Computed values

## orthorhombic La2PtCuZn4 (space group Amm2, no. 38)
HSE06 results
conventional cell volume: 319.2 Å³
number of formula units Z: 2

## hexagonal BaPb5Sr2Ta4O18 (space group P-6, no. 174)
r2SCAN+rVV10 results
conventional cell volume: 475.8 Å³
number of atoms in the cell: 30
volume per atom: 15.86 Å³

## Cs2PbZnBr6 (space group P4/mmm)
PBEsol results
unit cell volume (10 atoms): 350.8 Å³

## triclinic Rb2TlVF6 (space group P-1, no. 2)
PBE+U results
volume of the unit cell (10 atoms): 196.2 Å³

## rhombohedral RbPb2Lu4Te3 (space group R-3m, no. 166)
r2SCAN results
volume of the unit cell (hexagonal axes, 30 atoms): 950.7 Å³

## YN (space group P-6m2)
PET-OMAD-S (machine-learned potential) results
cell volume (2 atoms): 28.74 Å³
volume per atom: 14.37 Å³

## orthorhombic molybdenum trioxide (MoO3) (space group Cmcm, no. 63)
r2SCAN+U results
unit-cell volume: 446.1 Å³
number of atoms in the cell: 32

## monoclinic CuAuAg4 (space group C2/m, no. 12)
PBEsol results
cell volume V: 190.9 Å³
number of atoms in the cell: 12